| crystal | space group | functional | powder d_eff [pm/V] | largest nonlinear optical coefficient d with fundamental and second harmonic polarised in the same direction [pm/V] | Miller's ratio [pm/V] |
|---|---|---|---|---|---|
| Ca4GeSe5 | I4 | DFT (r2SCAN) | 20.9 | 41.5 | 0.130 |
| melilite-type MgSr2Ge2O7 | - | DFT (r2SCAN) | 0.13 | 0.18 | 0.019 |
| InMg2BiO6 | No. 146 | DFT (r2SCAN) | 8.90 | 14.1 | 0.201 |
| TaAg3Se2S2 | No. 35 | DFT (r2SCAN) | 3.39 | 5.14 | 0.057 |
| YInTeS | R3m | DFT (r2SCAN) | 24.7 | 39.9 | 0.043 |
| RbZn2(BO3)Br2 | R32 | DFT (r2SCAN) | 0.44 | 0.64 | 0.120 |
| TlCdN3O6 | No. 146 | DFT (r2SCAN) | 5.12 | 8.29 | 0.426 |
| Ca2GeP2 | No. 36 | DFT (r2SCAN) | 50.4 | 96.4 | 0.048 |
| Mg3SeS2 | No. 9 | DFT (r2SCAN) | 1.65 | 2.31 | 0.065 |
| IrSbS | No. 29 | DFT (r2SCAN) | 17.1 | 28.8 | 0.007 |
| RhSi3P2 | P1 | DFT (r2SCAN) | 93.0 | 216 | 0.024 |
| GaSrPO | No. 186 | DFT (r2SCAN) | 3.02 | 5.87 | 0.021 |